Simulation summary

orthorhombic CsRbNa₄Cu₂S₄ (Cmmm) was studied in r2SCAN+D4 (remark: doubtful: it includes the strain energy of another functional's geometry), where its energy of mixing ΔE_mix (reference states: CsNa₂CuS₂ and RbNa₂CuS₂, both in space group I4/mmm) equals 0.812 meV per atom.